First-principles data

[derived from VASP (r²SCAN) and from the RPA on formation and cohesion (on r²SCAN's orbitals)] orthorhombic PdSn: shift in formation energy E_f on going from DFT to RPA = -0.107 eV/atom